rhombohedral magnesium selenide (10-14) surface (R3m), Se-terminated, with Mg beneath, from the bulk band edges | HSE06 hybrid DFT | conduction band minimum below the vacuum level: 2.87 eV
rhombohedral ordered LiTa0.25Nb0.75O3 (11-20) surface (R3), terminated by a half layer of O, with a half layer of O and 2 O beneath, from the bulk band edges | HSE06 hybrid DFT | conduction band minimum below the vacuum level: 4.19 eV
cubic zirconia (211) surface, terminated by a half layer of ZrO2, with ZrO2 beneath, from the bulk band edges | r2SCAN meta-GGA | conduction band minimum below the vacuum level: 2.76 eV; vs observed: ZrO2 (phase not stated): surface electron affinity 2.5 eV
orthorhombic BeZnS2 (110) surface (Pmn2_1), 9.7 Å film | HSE06 hybrid DFT | conduction band minimum below the vacuum level: 3.18 eV
monoclinic calcium pyroborate (001) surface (P2_1/c), O-terminated, with Ca beneath, from the bulk band edges | HSE06 hybrid DFT | conduction band minimum below the vacuum level: 0.61 eV
trigonal Ce2N2Se (10-11) surface (P-3m1), 9.1 Å film | r2SCAN+D3(BJ)-ATM | conduction band minimum below the vacuum level: 1.65 eV
rhombohedral Cs4RbCuSb2 (10-10) surface (R-3m), 9.1 Å film | r2SCAN meta-GGA (remark: doubtful: the result may have an error that comes from the set-up or the analysis) | conduction band minimum below the vacuum level: 1.35 eV
monoclinic ordered GeTe0.5S0.5 (10-1) surface (P2_1/m), Ge-terminated, with Te beneath, from the bulk band edges | HSE06 hybrid DFT | conduction band minimum below the vacuum level: 3.78 eV
monoclinic antimony pentafluoride (110) surface (C2/c), F-terminated, with F, F, F and F beneath, from the bulk band edges | HSE06 hybrid DFT | conduction band minimum below the vacuum level: 5.81 eV
Be4Te3Se (P-4m2), (114) surface, ending in Be4Te3Se over Be4Te3Se, from the bulk band edges | HSE06 hybrid DFT | conduction band minimum below the vacuum level: 3.11 eV
rhombohedral ZnPdF6 (0001) surface (R-3), terminated by a half layer of Zn, with 3 F beneath, from the bulk band edges | HSE06 hybrid DFT | conduction band minimum below the vacuum level: 7.73 eV
beta-RbMnCl3·2H2O (021) surface, ClH-terminated, with RbMnClH2O2 beneath, from the bulk band edges | HSE06 hybrid DFT | conduction band minimum below the vacuum level: 1.55 eV
orthorhombic Li3AuS2 (011) surface (Ibam), terminated by a half layer of Li, with S beneath, from the bulk band edges | HSE06 hybrid DFT | conduction band minimum below the vacuum level: 2.73 eV
tetragonal ordered Mg0.5Cd0.5S (114) surface (P-4m2), MgCdS2-terminated, with MgCdS2 beneath, from the bulk band edges | r2SCAN meta-GGA | conduction band minimum below the vacuum level: 3.97 eV
monoclinic Pb2FeBiO6 (010) surface (C2/m), 11.3 Å film | DFT-LDA (remark: not the ground state) | conduction band minimum below the vacuum level: 5.08 eV
tetragonal MnAlSi (001) surface (I4mm), Si-terminated, with Mn beneath, from the bulk band edges | HSE06 hybrid DFT | conduction band minimum below the vacuum level: 3.73 eV